MACE-MPA-0 (machine-learned potential) predicts that Ga5AlAs5Sb (P3m1, No. 156) has a unit cell volume of 295.5 Å³ and a number of atoms in the cell of 12.

LDA predicts that LuNi5 (P6/mmm, No. 191) (remark: doubtful) has a unit cell volume (Z = 1) of 73.65 Å³.

r2SCAN+SOC predicts that Ba3Sr2N2S2 (Cm, No. 8) has a unit cell volume (18 atoms) of 510.9 Å³ and a volume per atom of 28.38 Å³.

r²SCAN gives KNbTeO6 (P312, No. 149) a unit cell volume of 142.8 Å³ and a number of atoms in the cell of 9.

HSEsol gives BeAl3As3S (Pmn21, No. 31) a unit cell volume (Z = 2) of 323.7 Å³.

GGA-PBEsol predicts that MgHgZnSe3 (P3m1, No. 156) has a unit cell volume of 154.3 Å³ and a number of formula units Z of 1.

PET-OMat-S (machine-learned potential) gives Ti2AlSb (Pmmm, No. 47) a unit cell volume (Z = 1) of 71.37 Å³.

r²SCAN predicts that Li3ZrZn4 (I-42d) has a unit cell volume of 480.0 Å³ and a number of formula units Z of 4.

MACE-MPA-0 (machine-learned potential) predicts that BaHfSe3 (R-3c, No. 167) has a unit cell volume (hexagonal axes, 30 atoms) of 849.0 Å³.

r²SCAN gives Sc4Ti3O12 (P-1, No. 2) a unit cell volume of 407.7 Å³ and a number of atoms in the cell of 38.

GGA-PBEsol predicts that V4InAlC2 (P-6m2, No. 187) has a unit cell volume (8 atoms) of 98.71 Å³ and a volume per atom of 12.34 Å³.

r²SCAN gives Rb5H4Cl (Immm, No. 71) a unit cell volume of 590.5 Å³, a number of atoms in the cell of 20 and a volume per atom of 29.53 Å³.

GGA-PBEsol gives Zr3Cr2Ga6 (Pmmn) a unit cell volume (22 atoms) of 353.1 Å³.

GGA-PBEsol predicts that ScLuO3 (P3m1) has a unit cell volume of 58.61 Å³ and a number of atoms in the cell of 5.

r2SCAN+D3(BJ)-ATM gives BaCaMg (I4mm) a unit cell volume (6 atoms) of 248.1 Å³.

PET-OMAD-S (machine-learned potential) gives CsRbMg2Cl6 (Fm-3m, No. 225) a unit cell volume of 1000 Å³ and a number of formula units Z of 4.

PET-MAD-S 1.6 (machine-learned potential) gives Y2InN3 (P-3m1, No. 164) a unit cell volume of 167.6 Å³ and a number of formula units Z of 2.

SCAN gives ordered Cs0.5Rb0.5H (R3m, No. 160) a unit cell volume (hexagonal axes) of 346.1 Å³ and a number of atoms in the cell of 12.

LDA gives SbVCl4I4 (Pmmm, No. 47) a unit cell volume (Z = 1) of 282.2 Å³.

rev-vdW-DF2 gives W3MoS8 (Imm2, No. 44) a unit cell volume of 431.0 Å³, a number of formula units Z of 2 and a volume per atom of 17.96 Å³.

EAM (force field) predicts that Fe7Ni3 (C2/m) has a unit cell volume (20 atoms) of 230.5 Å³.

r2SCAN+U predicts that RbCrP2O7 (P21/c, No. 14) has a unit cell volume (44 atoms) of 589.2 Å³.

HSE06 gives SnSiO4 (Cmmm, No. 65) a unit cell volume of 117.5 Å³ and a number of formula units Z of 2.

GGA-PBEsol predicts that Bi2TiCoO6 (Fm-3m, No. 225) has a unit cell volume of 449.5 Å³ and a number of atoms in the cell of 40.

r²SCAN gives Tb2CuGe4O12 (P-1, No. 2) a unit cell volume of 252.3 Å³, a number of formula units Z of 1 and a volume per atom of 13.28 Å³.

PET-OMAD-S (machine-learned potential) gives matlockite-type BaFCl (P4/nmm, No. 129) a unit cell volume (Z = 2) of 136.1 Å³.

PET-OMat-S (machine-learned potential) gives GdMn2 (F-43m, No. 216) (remark: not the ground state) a unit cell volume of 395.3 Å³ and a number of formula units Z of 8.

r²SCAN predicts that Hf4Pt3Au (Pm, No. 6) has a unit cell volume (Z = 1) of 151.7 Å³.

LDA gives B2 rhodium aluminide (Pm-3m, No. 221) a unit cell volume of 25.76 Å³ and a number of atoms in the cell of 2.

rSCAN gives W4Mo2Ir3Ag3 (Pm) a unit cell volume (Z = 1) of 184.1 Å³.

r²SCAN predicts that Lu6PtIn2 (P-62m, No. 189) has a unit cell volume (9 atoms) of 233.5 Å³.

PBEsol+D4 gives zinc-blende aluminium arsenide (F-43m, No. 216) a unit cell volume (8 atoms) of 179.6 Å³.